Calculated properties

TiVO₃ (#148) / PET-OMat-S (machine-learned potential) / unit cell volume (hexagonal axes, 30 atoms): 330.6 Å³
WPt2 (Immm) / EAM (force field) / conventional cell volume (6 atoms): 96.48 Å³
BaSr₄U₃O₁₄ (#64) / r2SCAN / volume of the conventional unit cell: 1429 Å³ / number of atoms in the cell: 88
CsFe₃O₄ (#122) / r²SCAN+U / cell volume V: 681.6 Å³ / number of atoms in the cell: 32 / volume per atom: 21.30 Å³
Ti₃Mo₂Cu (#123) / PET-OMat-S (machine-learned potential) / volume of the unit cell: 93.10 Å³ / number of formula units Z: 1
Rb₃GaO₃ (#12) / HSE06 / cell volume (28 atoms): 569.2 Å³ / volume per atom: 20.33 Å³
Nd3S4 (I-43d) / r²SCAN+rVV10 / conventional cell volume: 627.2 Å³ / number of formula units Z: 4 / volume per atom: 22.40 Å³
Ti₄C₂GeSn (#187) / PBEsol / conventional cell volume (8 atoms): 110.2 Å³